Calculated properties

formula; space group; case; functional; result
Cl₄LiNaPb; No. 74; -; r2SCAN + SOC; r2SCAN-calculated gap including spin-orbit effects 3.51 eV
AgAlP2Se6; C2; electrons; HSE06 + SOC; "maximum PF/τ at 300 K with a Seebeck coefficient of at least 100 μV/K in magnitude 2.3 ×10¹⁰ W/(m K² s); maximum PF/τ at 600 K with a Seebeck coefficient of at least 100 μV/K in magnitude 25 ×10¹⁰ W/(m K² s)"
Pa-3 MgTe2(100) on Ia-3 In2O3(100); -; -; r2SCAN+rVV10; shortest film–substrate distance 1.88 Å
NaRaSb; No. 189; -; r2SCAN+rVV10; formation energy -1.0 eV/atom
TlAuI2; C2/m; +1% uniaxial strain along [001]; r2SCAN; "lowest ω_opt(Γ) (< 0 if imaginary) 26.95 1/cm; average electronic part of the relative permittivity 5.058; direction-averaged n(0) 2.249"
Ga₂GeN₄Zn; No. 121; -; a photodiode's simulation (drift-diffusion, with HSE06's gap and carriers and r2SCAN's spectrum); bandwidth × quantum efficiency 0.00 GHz
ZnSb2O6; C2/m; at 15 GPa; r2SCAN; CBM effective mass 0.27 m_e
IrNiGe2; Pmc21; (010) surface, 11.9 Å film; HSE06; vacuum work function 4.8 eV